Computed values

TiNbCo3Al3 (space group P-4m2) | PET-OMat-S (machine-learned potential) | volume of the conventional unit cell (Z = 1) 109.6 Å³
LiCrV(P2O7)2 (space group P1) | r2SCAN+U | cell volume V 251.2 Å³ | number of formula units Z 1 | volume per atom 11.96 Å³
Nb2Se5 (space group I4/mmm) | PBE | unit-cell volume 562.3 Å³ | number of formula units Z 2
RuZn7 (space group Fm-3m) | PBEsol | volume of the unit cell (32 atoms) 434.6 Å³ | volume per atom 13.58 Å³
Ba4SnGe3O12 (space group P1) | PET-OMAD-S (machine-learned potential) | conventional cell volume (20 atoms) 343.1 Å³ | volume per atom 17.16 Å³
TiCr3Al2 (space group P4/mmm) | r2SCAN (remark: doubtful) | cell volume V 86.28 Å³ | number of atoms in the cell 6
W3VSe8 (space group P-6m2) | rev-vdW-DF2 | unit cell volume 247.2 Å³ | number of atoms in the cell 12
rutile VO2 (space group P42/mnm) | SevenNet-l3i5 (machine-learned potential) (remark: doubtful: it relaxed to a cell whose proportions differ from the given one's by over 8%) | unit-cell volume 61.86 Å³ | number of atoms in the cell 6
NaTlSb2Se4 (space group C2/m) | PET-OMAD-S (machine-learned potential) | unit cell volume 423.7 Å³ | number of formula units Z 2
BaFe2HfO6 (space group R32) | MACE-MPA-0 (machine-learned potential) | conventional cell volume (hexagonal axes, Z = 3) 373.0 Å³ | volume per atom 12.43 Å³
Na4SeS (space group P4/mmm) | r2SCAN | unit cell volume 144.9 Å³ | number of formula units Z 1
MgZnSc4S8 (space group F-43m) | r2SCAN | cell volume V 1185 Å³ | number of formula units Z 4
Mn3Co2Ni (space group P4/mmm) | PBE | conventional cell volume (6 atoms) 71.65 Å³
WSeTe (space group P63mc) | PBE+D3(BJ) | unit cell volume 130.8 Å³ | number of atoms in the cell 6
rock-salt LaTe (space group Fm-3m) | r2SCAN+rVV10 | unit cell volume (8 atoms) 269.8 Å³
CsCaMgBiTe (space group Pnma) | HSE06+D3 | unit-cell volume (20 atoms) 741.8 Å³